DFT results

Task: estimate the SevenNet-0 (machine-learned potential) result for Cd3ZnSe4 (space group I-42m).
Answer: lowest optical phonon at the zone centre (negative if imaginary) 42.10 cm⁻¹

Q: What does HSE06+D3 give for GaAlSe2 (space group P-6m2)?
A: The calculated smallest direct gap is 2.382 eV.

Task: estimate the r²SCAN result for PtGeSe (space group P213).
Answer: energy above hull 22 meV/atom, cohesive energy 4.62 eV/atom, density 10.34 g/cm³ and formation energy with spin-orbit coupling -0.581 eV/atom
When PtGeSe (orthorhombic, Pca21) is measured, the density is 10.52 g/cm³ (X-ray density).

Q: What does PBEsol give for AgCuIn (space group I4/mmm)?
A: The lowest optical phonon at the zone centre (negative if imaginary) is 61.92 cm⁻¹.

Task: estimate the r²SCAN result for Ba3In2 (space group P43212).
Answer: formation energy -0.49 eV per atom

Task: estimate the r²SCAN result for NaPrO2 (space group I41/amd) (remark: 4f levels left out).
Answer: energy above hull 0.0 meV/atom and density 5.11 g/cm³

Q: What does r²SCAN and r²SCAN+rVV10 give for Ca2GeS4 (space group Pnma)?
A: The electronic permittivity is 4.33, the ionic permittivity is 3.57, the refractive index is 2.08, the birefringence is 0.100, the reflectance below the gap is 0.123 and the electronic polarisability is 22.0 Å³ per formula unit.

Q: What does r²SCAN give for Ni2PdSe4 (space group P-1)?
A: The field gradient Vzz (Ni) is -5.40 ×10²¹ V/m², the field gradient's asymmetry (Ni) is 0.56, the quadrupole coupling size (Ni) is 21.1 MHz and the highest NQR line (Ni) is 11.1 MHz.